Simulation summary

## WTaC2 [No. 44]
r²SCAN results
volume of the unit cell: 87.44 Å³
number of formula units Z: 2

## MoNb3Ta4 [No. 123]
r²SCAN results
unit cell volume: 141.4 Å³
number of atoms in the cell: 8

## YBa5C6 [No. 12]
GGA-PBEsol results
unit cell volume (24 atoms): 532.7 Å³
volume per atom: 22.19 Å³

## schafarzikite (FeSb2O4)
r²SCAN+U results
volume of the conventional unit cell (Z = 4): 447.2 Å³

## Bi2O2Se [No. 164]
r²SCAN results
unit cell volume (5 atoms): 97.05 Å³
volume per atom: 19.41 Å³

## Ir10Ta5Hf [No. 10]
r²SCAN results
unit cell volume (16 atoms): 249.9 Å³
volume per atom: 15.62 Å³

## Ga2Cd4O7 [No. 194]
GGA-PBEsol results
unit-cell volume: 353.7 Å³
number of atoms in the cell: 26

## AlZnNi4Hf2 [No. 164]
r²SCAN results
cell volume V (8 atoms): 112.9 Å³

## GaFe2MoN [No. 123]
r²SCAN results
volume of the unit cell: 59.35 Å³
number of formula units Z: 1
volume per atom: 11.87 Å³

## halite (NaCl)
GGA-PBE results
cell volume V (8 atoms): 185.6 Å³

## CuAgBaSb2 [No. 129]
r²SCAN+rVV10+SOC results
conventional cell volume: 247.6 Å³
number of atoms in the cell: 10

## Gd3ScO [Pm-3m]
SevenNet-0 (machine-learned potential) results
remark: not the ground state
cell volume (Z = 1): 119.4 Å³

## GaSbSe2Te [P3m1]
DFT-LDA results
cell volume: 126.7 Å³
number of atoms in the cell: 5
volume per atom: 25.34 Å³

## AlGaAs2 [No. 115]
r²SCAN results
unit cell volume: 273.7 Å³
number of formula units Z: 3

## GaAlN2 [P2/m]
PET-OMAD-S (machine-learned potential) results
unit cell volume: 106.3 Å³
number of formula units Z: 3

## Ni4CoFe [No. 47]
MEAM (force field) results
unit cell volume: 67.10 Å³
number of atoms in the cell: 6

## SnIn5 [No. 155]
PET-MAD-S 1.6 (machine-learned potential) results
unit cell volume (hexagonal axes): 472.9 Å³
number of atoms in the cell: 18

## PdHf2 [No. 139]
r²SCAN results
volume of the unit cell: 115.1 Å³
number of formula units Z: 2

## NiPdSi [No. 129]
DFT-LDA results
conventional cell volume (6 atoms): 73.05 Å³

## In4NI [No. 156]
DFT-LDA results
volume of the conventional unit cell (Z = 2): 276.5 Å³

## V3TeSe5 [No. 8]
rev-vdW-DF2 results
volume of the unit cell (Z = 2): 363.7 Å³
volume per atom: 20.21 Å³

## Al3B5N8 [No. 38]
r²SCAN+rVV10 results
unit-cell volume (Z = 2): 347.4 Å³
volume per atom: 10.85 Å³

## Ta2MgC [No. 166]
r²SCAN results
unit cell volume (hexagonal axes, 12 atoms): 188.3 Å³
volume per atom: 15.69 Å³

## WHfN2 [No. 174]
SevenNet-l3i5 (machine-learned potential) results
unit-cell volume (Z = 3): 141.8 Å³

## Au5GeSb [No. 123]
vdW-DF2 results
cell volume V: 161.6 Å³
number of formula units Z: 1

## IrMo2ReTa4 [No. 47]
PET-OMAD-S (machine-learned potential) results
conventional cell volume: 128.7 Å³
number of formula units Z: 1

## VNaN2 [No. 122]
r²SCAN results
unit-cell volume: 215.0 Å³
number of atoms in the cell: 16

## Cu4ZnLa [No. 216]
r²SCAN+SOC results
volume of the unit cell: 375.3 Å³
number of atoms in the cell: 24

## La2AuAgSb4 [P-4m2]
r²SCAN results
cell volume V: 213.0 Å³
number of atoms in the cell: 8
volume per atom: 26.63 Å³

## ordered PtSe0.5S1.5 [No. 164]
SCAN+rVV10 results
unit cell volume: 231.5 Å³
number of atoms in the cell: 12

## Pd2BaP4 [No. 139]
r²SCAN results
unit cell volume (Z = 2): 279.3 Å³

## HfPt6Ge4 [No. 187]
vdW-DF2 results
unit cell volume (11 atoms): 211.6 Å³